{"compound": "amorphous WO3/In2O3-doped SnO2 (19.8 mol% WO3 and 4.2 mol% In2O3)", "method": "r²SCAN+rVV10", "remark": "a learned potential made the glass", "density [g/cm³]": 6.37}
{"compound": "Ho3Cu4Sn4", "space_group": "Immm", "method": "DFT (r2SCAN)", "density [g/cm³]": 9.13, "energy above competing phases [meV/atom]": 10, "states at Fermi level [per eV per atom]": 0.19}
{"compound": "HgUO4", "space_group": "Cmmm", "method": "DFT (r2SCAN)", "density [g/cm³]": 8.96, "cohesive energy [eV/atom]": 5.18}
{"compound": "β-bismuth niobate", "method": "DFT (r2SCAN)", "density [g/cm³]": 7.36, "energy above competing phases [meV/atom]": 8, "cohesive energy [eV/atom]": 5.64, "experimental value": "BiNbO4 (phase not stated): density 7.297 g/cm³ (from XRD lattice parameters)"}
{"compound": "Ag3(SeO4)F", "space_group": "P-43m", "method": "DFT (r2SCAN)", "density [g/cm³]": 6.07, "energy above competing phases [meV/atom]": 18, "cohesive energy [eV/atom]": 3.24}
{"compound": "PdIn2Se4", "space_group": "P21/c", "method": "r²SCAN+rVV10", "density [g/cm³]": 6.28, "energy above competing phases [meV/atom]": 6, "cohesive energy [eV/atom]": 3.52}
{"compound": "Zr2N", "space_group": "P42/mnm", "method": "DFT (r2SCAN)", "density [g/cm³]": 6.74, "energy above competing phases [meV/atom]": -34, "cohesive energy [eV/atom]": 6.77, "states at Fermi level [per eV per atom]": 0.43}
{"compound": "BaSrNdSbO6", "space_group": "F-43m", "method": "DFT (r2SCAN)", "density [g/cm³]": 6.24, "energy above competing phases [meV/atom]": 48}
{"compound": "Zn6S5Se", "space_group": "C2/m", "method": "DFT (r2SCAN)", "density [g/cm³]": 5.249, "mean distance to the nearest neighbour [Å]": 2.500, "lattice constant a [Å]": 6.255, "lattice constant b [Å]": 10.84, "lattice constant c [Å]": 6.250, "β of the conventional cell [°]": 109.5}
{"compound": "Zr2FeSi2", "space_group": "P4/mbm", "method": "DFT (r2SCAN)", "density [g/cm³]": 5.93, "energy above competing phases [meV/atom]": 65, "cohesive energy [eV/atom]": 5.83, "states at Fermi level [per eV per atom]": 0.33}
{"compound": "amorphous SiO2-La2O3-B2O3 (22.5 mol% La2O3 and 9.9 mol% B2O3, balance SiO2)", "method": "r²SCAN+rVV10", "remark": "a learned potential made the glass", "density [g/cm³]": 4.00}
{"compound": "Nd3Rh7Sb4", "space_group": "C2/m", "method": "DFT (r2SCAN)", "density [g/cm³]": 9.84, "energy above competing phases [meV/atom]": 6, "states at Fermi level [per eV per atom]": 0.65}